Calculated properties

According to r2SCAN, Ba2O5Sc2 in Ima2 has a mean phonon frequency (Ba) of 109 cm-1, a mean phonon frequency (Sc) of 290 cm-1 and a mean phonon frequency (O) of 354 cm-1.

According to r2SCAN+rVV10, ordered ZnTe0.25Se0.75 in R3m has a mean phonon frequency (Zn) of 146 cm-1, a mean phonon frequency (Te) of 127 cm-1 and a mean phonon frequency (Se) of 158 cm-1.

At the r2SCAN level, Ba3MgO9Pt2 in P-3m1 shows a mean phonon frequency of 281 cm-1, a Debye temperature of the mean phonon frequency of 539 K, a widest phonon gap of 158 cm-1, a zero point energy of 52.3 meV/atom and an isochoric specific heat at 298 K of 0.322 J/(g K).

At the r2SCAN level, InNi2Y2 in Cmmm shows a mean phonon frequency (Y) of 131 cm-1, a mean phonon frequency (Ni) of 147 cm-1 and a mean phonon frequency (In) of 97 cm-1.

At the r2SCAN level, rutile GeO2 in P42/mnm shows a mean phonon frequency (Ge) of 289 cm-1 and a mean phonon frequency (O) of 538 cm-1.

At the r2SCAN level, NaTmS2 in R-3m shows a mean phonon frequency (Na) of 155 cm-1, a mean phonon frequency (Tm) of 108 cm-1 and a mean phonon frequency (S) of 233 cm-1.

According to r2SCAN, CaO3Zr in R3c has a mean phonon frequency (Ca) of 219 cm-1, a mean phonon frequency (Zr) of 231 cm-1 and a mean phonon frequency (O) of 401 cm-1.

At the r2SCAN level, BiO3Sc in R-3 shows a mean phonon frequency (Bi) of 101 cm-1, a mean phonon frequency (Sc) of 273 cm-1 and a mean phonon frequency (O) of 358 cm-1.